First-principles data

According to r2SCAN+rVV10 shifted to the HSE06 gap, C7H12N2O6 (P21) has a long-wavelength limit of the optical refractive index n_∞ of 1.68, an optical permittivity ε_opt of 2.82, a n(589 nm) of 1.72, a long-wavelength refractive-index anisotropy of 0.280, a birefringence Δn at 589 nm of 0.316 and a V_d of 23. At the r2SCAN+U+rVV10 shifted to the HSE06 gap level, CuCoBr4 (I-4) shows a long-wavelength limit of the optical refractive index n_∞ of 2.05, an optical permittivity ε_opt of 4.21, a n(589 nm) of 2.35, a long-wavelength refractive-index anisotropy of 0.192, a birefringence Δn at 589 nm of 0.356 and a direct absorption onset at α = 1 μm⁻¹ of 1.93 eV. According to r2SCAN+rVV10 shifted to the HSE06 gap, SnP₂O₆ (P2₁/c) has a long-wavelength limit of the optical refractive index n_∞ of 1.73, an optical permittivity ε_opt of 2.98, a n(589 nm) of 1.75, a long-wavelength refractive-index anisotropy of 0.012, a birefringence Δn at 589 nm of 0.013 and a V_d of 38. At the r2SCAN+U shifted to the HSE06 gap level, CoCrO4H2 (P-3m1) shows a long-wavelength limit of the optical refractive index n_∞ of 2.10, an optical permittivity ε_opt of 4.41, a n(589 nm) of 2.16, a long-wavelength refractive-index anisotropy of 0.034, a birefringence Δn at 589 nm of 0.038 and a V_d of 24. At the r2SCAN+U shifted to the HSE06 gap level, Li3TiV3O8 (C2/m) shows a long-wavelength limit of the optical refractive index n_∞ of 2.11, an optical permittivity ε_opt of 4.43, a n(589 nm) of 2.21, a long-wavelength refractive-index anisotropy of 0.361, a birefringence Δn at 589 nm of 0.499 and a direct absorption onset at α = 1 μm⁻¹ of 2.85 eV. According to r2SCAN+U shifted to the HSE06 gap, TiURa₂O₆ (I4/mmm) has a long-wavelength limit of the optical refractive index n_∞ of 2.15, an optical permittivity ε_opt of 4.64, a n(589 nm) of 2.29, a long-wavelength refractive-index anisotropy of 0.077, a birefringence Δn at 589 nm of 0.205 and a direct absorption onset at α = 1 μm⁻¹ of 2.31 eV. According to r2SCAN+rVV10 shifted to the HSE06 gap, C₉H₃Co₂FO₆ (C2/c) has a long-wavelength limit of the optical refractive index n_∞ of 1.73, an optical permittivity ε_opt of 3.01, a n(589 nm) of 1.76, a long-wavelength refractive-index anisotropy of 0.283, a birefringence Δn at 589 nm of 0.305 and a V_d of 35. According to r2SCAN+rVV10 shifted to the HSE06 gap, CsNaCuAs (P21/m) has a long-wavelength limit of the optical refractive index n_∞ of 2.60, an optical permittivity ε_opt of 6.74, a n(589 nm) of 2.99, a long-wavelength refractive-index anisotropy of 0.531, a birefringence Δn at 589 nm of 0.636 and a direct absorption onset at α = 1 μm⁻¹ of 1.69 eV. According to r2SCAN+rVV10 shifted to the HSE06 gap, Cd₃Cu₂Cl₈ (C2/m) has a long-wavelength limit of the optical refractive index n_∞ of 1.89, an optical permittivity ε_opt of 3.59, a n(589 nm) of 1.94, a long-wavelength refractive-index anisotropy of 0.047, a birefringence Δn at 589 nm of 0.051 and a V_d of 28. According to r2SCAN shifted to the HSE06 gap + SOC, CsK2TaPo4 (I-42m) has a long-wavelength limit of the optical refractive index n_∞ of 2.55, an optical permittivity ε_opt of 6.52, a n(589 nm) of 2.90, a long-wavelength refractive-index anisotropy of 0.037, a birefringence Δn at 589 nm of 0.107 and a direct absorption onset at α = 1 μm⁻¹ of 1.22 eV. According to r2SCAN+rVV10 shifted to the HSE06 gap, HoTlSe₂ (R3̄m) has a long-wavelength limit of the optical refractive index n_∞ of 2.76, an optical permittivity ε_opt of 7.59, a n(589 nm) of 3.02, a long-wavelength refractive-index anisotropy of 0.107, a birefringence Δn at 589 nm of 0.140 and a direct absorption onset at α = 1 μm⁻¹ of 2.83 eV. According to r2SCAN+rVV10 shifted to the HSE06 gap, WRb₂Se₄ (Pnma) has a long-wavelength limit of the optical refractive index n_∞ of 2.39, an optical permittivity ε_opt of 5.72, a n(589 nm) of 2.89, a long-wavelength refractive-index anisotropy of 0.056, a birefringence Δn at 589 nm of 0.281 and a direct absorption onset at α = 1 μm⁻¹ of 2.19 eV. According to r2SCAN shifted to the HSE06 gap, CaGa2SnO6 (R-3) has a long-wavelength limit of the optical refractive index n_∞ of 1.80, an optical permittivity ε_opt of 3.22, a n(589 nm) of 1.82, a long-wavelength refractive-index anisotropy of 0.063, a birefringence Δn at 589 nm of 0.067 and a V_d of 46. According to r2SCAN+rVV10 shifted to the HSE06 gap, C₂₀H₂₄N₂O₁₄Rb₂ (P1̄) has a long-wavelength limit of the optical refractive index n_∞ of 1.77, an optical permittivity ε_opt of 3.12, a n(589 nm) of 1.88, a long-wavelength refractive-index anisotropy of 0.351, a birefringence Δn at 589 nm of 0.526 and a direct absorption onset at α = 1 μm⁻¹ of 2.83 eV. According to r2SCAN shifted to the HSE06 gap, Cu₂Sr₅O₈ (I4/mmm) has a long-wavelength limit of the optical refractive index n_∞ of 2.11, an optical permittivity ε_opt of 4.44, a n(589 nm) of 2.25, a long-wavelength refractive-index anisotropy of 0.376, a birefringence Δn at 589 nm of 0.526 and a direct absorption onset at α = 1 μm⁻¹ of 2.82 eV. According to r2SCAN shifted to the HSE06 gap, NbPrRa₂O₆ (C2/m) has a long-wavelength limit of the optical refractive index n_∞ of 2.07, an optical permittivity ε_opt of 4.29, a n(589 nm) of 2.12, a long-wavelength refractive-index anisotropy of 0.007, a birefringence Δn at 589 nm of 0.007 and a V_d of 30.